Computed values

We ran r²SCAN on Ni3IrGa4 (space group No. 139) and found that its unscreened plasma energy of free electrons is 4.40 eV, its least unscreened plasma energy over polarisations is 3.76 eV, its lowest plasmon is 19.12 eV, its plasmonic quality −ε1/ε2 at 633 nm is 0.05, its sunlight absorbed by an opaque piece is 41 % and its daylight through a 10 nm film is 33 %.
When C2H3KN10O3 (space group No. 14) is calculated with r2SCAN+rVV10, the hole mass (at 13° from [10−1]) is 4.0 m_e, the hole mass (along [101]) is 9.3 m_e and the hole mass (along b) is 39 m_e.
When Zr32O9N27 (space group No. 166) is calculated with r²SCAN, the density is 6.88 g/cm³, the energy above competing phases is 73 meV/atom and the states at Fermi level is 0.16 per eV per atom.
When Hf2CuIn (space group No. 123) is calculated with GGA-PBEsol, the elastic Debye temperature is 242.6 K.
When Pd3CuZn6 (space group P21/m) is calculated with r²SCAN, the plasma frequency is 6.29 eV, the rms Fermi velocity is 8.44 ×10⁵ m/s, the resistivity times mean free path is 11.2 ×10⁻¹⁶ Ω m², the lowest plasma frequency is 5.06 eV, the highest plasma frequency is 7.70 eV and the resistivity times mean free path along best axis is 7.93 ×10⁻¹⁶ Ω m².
When Mg3WP4 (space group No. 15) is calculated with r2SCAN+rVV10, the magnetic moment is 0.0 μB/atom.
We ran r²SCAN on ordered AcLuTe2.5S0.5 (space group No. 8) (-1.6% biaxial strain parallel to (010)) and found that its volume is 32 Å³/atom.
We ran r²SCAN on LiPbGaF6 (space group No. 149) and found that its formation energy is -2.9 eV/atom.
When Li5TaO5 (space group No. 12) (T = 300 K) is calculated with r²SCAN, the frequency below which heat is carried (50%) is 76 cm-1 and the frequency below which heat is carried (90%) is 269 cm-1.
When TiFeRhPt (space group I-4m2) is calculated with r²SCAN, the plasma frequency is 4.92 eV, the rms Fermi velocity is 4.47 ×10⁵ m/s, the resistivity times mean free path is 10.5 ×10⁻¹⁶ Ω m², the lowest plasma frequency is 4.63 eV, the highest plasma frequency is 5.46 eV and the resistivity times mean free path along best axis is 9.18 ×10⁻¹⁶ Ω m².
We ran HSE on the Al–Ge complex (Al_Ga–Ge_Ga) in beta-gallium(III) oxide and found that its binding energy (positive if they attract) (Al_Ga(0) + Ge_Ga(+1) → Al_Ga–Ge_Ga(+1)) is 0.01 eV.
When mobile electrons in TlC3H2Se (space group No. 2) is calculated with r2SCAN + SOC, the highest power factor over relaxation time (300 K) is 10 ×10¹⁰ W/(m K² s), the highest power factor over relaxation time (600 K) is 26 ×10¹⁰ W/(m K² s) and the highest power factor over relaxation time (900 K) is 36 ×10¹⁰ W/(m K² s).
We ran r2SCAN+U on strontium cobaltite (space group No. 15) (remark: elastically unstable) and found that its elastic constant (C11) is 158 GPa, its elastic constant (C12) is 64.5 GPa, its elastic constant (C13) is 51.4 GPa, its elastic constant (C22) is 174 GPa, its elastic constant (C23) is 40.6 GPa and its elastic constant (C33) is 307 GPa.
We ran r²SCAN on MgTi5Mn4 (space group No. 123) and found that its nearest neighbours (Ti–Mn) is 2.50 Å and its nearest neighbours (Mg–Mg) is 3.01 Å.
We ran r²SCAN on γ-tungsten(VI) oxide and found that its lattice thermal conductivity along a at 300 K by the Boltzmann equation in r2SCAN is 10.01 W/(m K), its lattice thermal conductivity along b at 300 K by the Boltzmann equation in r2SCAN is 5.89 W/(m K), its lattice thermal conductivity along c at 300 K by the Boltzmann equation in r2SCAN is 7.35 W/(m K), its free path beyond which half of the heat is carried at 300 K by the Boltzmann equation in r2SCAN is 14.7 nm, its mean lattice thermal conductivity with one isotope of each element at 300 K by the Boltzmann equation in r2SCAN is 7.08 W/(m K) and its share of the heat-carrying phonons' scattering that is by four-phonon collisions at 300 K by the Boltzmann equation in r2SCAN is 8.7 %.
We ran r2SCAN+U+rVV10 on CsNa2TiCl6 (space group No. 1) and found that its site moments (Ti) is 0.84 μB.